First-principles data

With r2SCAN+rVV10, we obtain for tetragonal Sc5Sb4Te [I4/m] a linear strain along a (%) per 1% increase in volume of 0.33 and a percent change in lattice parameter c per 1% change in volume of 0.33.
With r2SCAN, we obtain for NiAs-type titanium monosulfide a linear strain along a (%) per 1% increase in volume of 0.41 and a percent change in lattice parameter c per 1% change in volume of 0.18.
With r2SCAN+rVV10, we obtain for orthorhombic copper germanium telluride [Imm2] a linear strain along a (%) per 1% increase in volume of 0.31, a per cent change in b-axis length for a unit-cell volume change of 1 per cent of 0.32 and a percent change in lattice parameter c per 1% change in volume of 0.37.
With r2SCAN, we obtain for tetragonal La2O (lanthanum oxide) [P4/mmm] a linear strain along a (%) per 1% increase in volume of 0.37 and a percent change in lattice parameter c per 1% change in volume of 0.26.
Calculations on hexagonal Ba3SrTa2O9 (barium strontium tantalum oxide) [P63/m] with r2SCAN yield a linear strain along a (%) per 1% increase in volume of 0.21 and a percent change in lattice parameter c per 1% change in volume of 0.58.
Calculations on hexagonal Cu3Sn intermetallic [P63/mmc] with r2SCAN yield a linear strain along a (%) per 1% increase in volume of 0.40 and a percent change in lattice parameter c per 1% change in volume of 0.21.
Calculations on tetragonal sodium borohydride [P42/nmc] with r2SCAN yield a linear strain along a (%) per 1% increase in volume of 0.36 and a percent change in lattice parameter c per 1% change in volume of 0.27.
With r2SCAN, we obtain for Ca2Ga2O5 [Ima2] a linear strain along a (%) per 1% increase in volume of 0.34, a per cent change in b-axis length for a unit-cell volume change of 1 per cent of 0.29 and a percent change in lattice parameter c per 1% change in volume of 0.36.
Calculations on tetragonal Ta2Co intermetallic [I4/mcm] with r2SCAN yield a linear strain along a (%) per 1% increase in volume of 0.33 and a percent change in lattice parameter c per 1% change in volume of 0.34.
With r2SCAN+rVV10, we obtain for orthorhombic BaLaCuTeSe2 [Cmcm] a linear strain along a (%) per 1% increase in volume of 0.19, a per cent change in b-axis length for a unit-cell volume change of 1 per cent of 0.51 and a percent change in lattice parameter c per 1% change in volume of 0.30.